| Formula | Space group | Case | Method | Remark | Result |
|---|---|---|---|---|---|
| MnBe2As2 | #164 | - | r2SCAN, harmonic, at constant volume | - | harmonic heat capacity at 298 K by r2SCAN 107.5 J/(mol K) |
| CrMnIr2 | Pmm2 | - | r2SCAN | - | energy above hull 42 meV/atom; cohesive energy 5.57 eV/atom; states at Fermi level 0.58 per eV per atom; unenhanced Sommerfeld coefficient 5.44 mJ/(mol K²); density 14.94 g/cm³; formation energy with spin-orbit coupling -0.327 eV/atom |
| Sr4Zn3In | #139 | - | r2SCAN | - | energy above hull 50 meV/atom; cohesive energy 2.01 eV/atom; states at Fermi level 0.57 per eV per atom; unenhanced Sommerfeld coefficient 10.80 mJ/(mol K²); density 4.50 g/cm³ |
| Ti3Ir2NiAl3 | #189 | (0001)-plane biaxial strain: +1.5% | PBEsol+DMFT | - | electronic heat capacity coefficient γ 6.201 mJ/(mol K²) |
| Cu4Au2Al | #65 | - | r2SCAN | - | energy above hull 63 meV/atom; cohesive energy 3.81 eV/atom; states at Fermi level 0.34 per eV per atom; unenhanced Sommerfeld coefficient 5.53 mJ/(mol K²); density 11.3 g/cm³; formation energy with spin-orbit coupling -0.106 eV/atom |
| Cu8AuAl2 | C2/m | - | r2SCAN | - | energy above hull 39 meV/atom; cohesive energy 3.92 eV/atom; states at Fermi level 0.29 per eV per atom; unenhanced Sommerfeld coefficient 7.5 mJ/(mol K²); density 9.13 g/cm³; formation energy with spin-orbit coupling -0.128 eV/atom |
| PtNi2 | #141 | (001) face, 11.0 Å thick film | PBEsol+DMFT | doubtful: the k-mesh, or the interpolation on it, may be too coarse | electronic heat capacity coefficient γ 34.62 mJ/(mol K²) |
| ordered BaHf0.5Zr0.5O3 | #225 | - | r2SCAN | - | isochoric heat capacity (50 K) 25.0 J/(mol K); isochoric heat capacity (100 K) 56.0 J/(mol K); isochoric heat capacity (200 K) 89.0 J/(mol K); isochoric heat capacity (298 K) 104.0 J/(mol K); isochoric heat capacity (600 K) 118.5 J/(mol K); isochoric heat capacity (1000 K) 122.5 J/(mol K) |